Ni$_2$SiZn$_3$ (No. 227)
functional: DFT (r2SCAN)
cell volume: 1188 Å³
number of atoms in the cell: 96

bismuth diselenide (BiSe$_2$) (No. 12)
functional: r²SCAN+D3(BJ)
cell volume: 667.7 Å³
number of formula units Z: 8
volume per atom: 27.82 Å³

GaH$_2$O$_6$P$_2$Rb (No. 164)
functional: DFT (r2SCAN)
cell volume: 172.8 Å³
number of formula units Z: 1

Ge$_{15}$O$_{48}$Sr$_{16}$V (No. 225)
functional: r²SCANh
cell volume: 3494 Å³
number of atoms in the cell: 320

CaVB4 (P6/mmm)
functional: SevenNet-0 (machine-learned potential)
cell volume: 58.66 Å³
number of formula units Z: 1

Al$_3$BBe$_2$S$_8$ (No. 81)
functional: DFT (r2SCAN)
cell volume: 253.1 Å³
number of formula units Z: 1

Ni2GaAl (Fm-3m)
functional: DFT-PBEsol
cell volume: 188.3 Å³
number of formula units Z: 4

NaTlS2 (P-6m2)
functional: DFT-PBEsol
cell volume (Z = 1): 104.1 Å³

FeHfSb$_2$ (No. 164)
functional: DFT-PBEsol
cell volume (4 atoms): 80.03 Å³
volume per atom: 20.01 Å³

NbCr2InB4 (Pmmm)
functional: r²SCAN+rVV10
cell volume: 81.24 Å³
number of formula units Z: 1

AgKSe (No. 129)
functional: r²SCAN+D3(BJ)
cell volume: 151.4 Å³
number of formula units Z: 2

Ge$_4$Si$_7$Sn (No. 8)
functional: DFT (LDA)
cell volume: 509.0 Å³
number of atoms in the cell: 24
volume per atom: 21.21 Å³